{"compound": "Al3PAs2", "space_group": "I-4m2", "system": "at 2 GPa", "method": "PBEsol", "lowest Γ-point phonon frequency excluding acoustic modes (imaginary reported as negative) [cm-1]": 85.06, "direction-averaged lattice contribution to the thermal conductivity at room temperature [W m-1 K-1]": 44.44, "basal-plane (⊥ c) lattice thermal conductivity at room temperature [W m-1 K-1]": 47.89, "isotopically pure lattice thermal conductivity κ_pure at room temperature, averaged over x, y and z [W m-1 K-1]": 44.44}
{"compound": "TiCaTeO6", "space_group": "P312", "method": "r2SCAN", "unsigned quadrupole coupling constant (QCC) of Ti [MHz]": 13.1, "highest pure quadrupole resonance frequency of titanium [MHz]": 2.80, "EFG Vzz (Te) [×10²¹ V/m²]": 1.40, "ηQ(Te)": 0.00, "EFG Vzz (O) [×10²¹ V/m²]": 9.15, "ηQ(O)": 0.30}